Calculated properties

rVV10 run on C18H10Cl2 (#2) (remark: doubtful: the cell isn't fully relaxed) finished: unit cell volume = 615.6 Å³, number of formula units Z = 2, volume per atom = 10.26 Å³
DFT (r2SCAN) run on CoNi3Si8 (#65) finished: unit cell volume = 306.1 Å³, number of atoms in the cell = 24
r2SCAN+rVV10 run on Co2OCl2 (#119) finished: unit-cell volume = 176.5 Å³, number of formula units Z = 2
r2SCAN+rVV10 run on ScTiB4 (#191) finished: volume of the unit cell (Z = 1) = 55.26 Å³
DFT (LDA) run on sphalerite zinc telluride finished: unit cell volume = 218.7 Å³, number of atoms in the cell = 8
DFT (PBE) run on Tl3SbS3 (#160) finished: conventional cell volume (hexagonal axes, 21 atoms) = 639.0 Å³, volume per atom = 30.43 Å³
DFT (r2SCAN) run on Rb2WO2F4 (P21/m) finished: unit-cell volume = 301.1 Å³, number of formula units Z = 2
DFT (r2SCAN) run on YTiGa (P4/nmm) finished: cell volume V (Z = 2) = 131.0 Å³